Simulation summary

With DFT-LDA, we obtain for GeSb2S4 (space group #160) (+4.5% uniaxial deformation along [11-20]) a calculated band gap of 0.00 eV. Calculations on bismuth oxyiodate (space group #29) with r2SCAN+D4 yield a lowest optical vibration at Γ of 46 cm⁻¹, a highest vibration at Γ, with the longitudinal shift of 784 cm⁻¹ and a least principal static permittivity of 17.43. With HSE, we obtain for NaBaSeF (space group #129) a calculated least direct gap of 3.86 eV. With mBJ, we obtain for Sc2InN3 (space group #71) a calculated band gap of 2.05 eV.